Simulation summary

- Na2Mg(SeO4)2·2H2O [P-1], at 300 K: r²SCAN cubic forces at classical thermal displacements percent of harmonic 19, four phonon percent of heat carrying phonons scattering 23
- anti-ReO3-type sodium nitride: r²SCAN+rVV10 wavelength (dip in reflectance) 570 nm, reflectance (dip in reflectance) 16 %
- monoclinic BAsO3 [No. 14]: r²SCAN+rVV10 elastic constant (C46) -16.1 GPa
- triclinic C6H17NO2P2 [No. 2]: r²SCAN+rVV10 shifted to the HSE06 gap onset of direct absorption at 1 per μm 6.39 eV, computed onset above band gap 0.21 eV, onset of direct absorption at 10 per μm 7.86 eV, direct absorption at 589 nm 0.00 per μm, efficiency of an ideal solar cell 0.5 μm thick by direct absorption 0.0 %
- tetragonal W-Co-Ni compound WCo3Ni4 [No. 139]: r²SCAN interband ε2 (3 eV) 24, interband ε2 (5 eV) 6.4
- rhombohedral Sn3PS4Cl3 [No. 146]: r²SCAN+rVV10 mean Bader basin volume (Sn) 28.4 Å³, mean Bader basin volume (P) 10.0 Å³, mean Bader basin volume (S) 28.9 Å³, mean Bader basin volume (Cl) 33.5 Å³
- CuNi3O4 [Cmmm], at 600 K: r²SCAN+U lattice thermal conductivity (a) 8.3 W/(m K), lattice thermal conductivity (b) 5.2 W/(m K), lattice thermal conductivity (c) 9.5 W/(m K)
- KHoS2 [R-3m]: r²SCAN Frohlich binding (hole) 82 meV, Frohlich binding (electron) 71 meV
- tetragonal CaLaSi4 (calcium lanthanum silicide) [No. 119]: r²SCAN reflectance (450 nm) 47 %, reflectance (550 nm) 51 %, reflectance (633 nm) 53 %, reflectance (650 nm) 53 %
- Rb3Sr3IrO8 [R-3m]: r²SCAN computed band gap with spin-orbit coupling 0.00 eV
- beta-berlinite (aluminum phosphate), +1% biaxial strain in the (0001) plane: r²SCAN mean electron mass 0.54 electron masses
- tetragonal Fe5CoSi2 (iron cobalt silicide) [No. 115]: GGA-PBEsol volume 10.5 Å³ per atom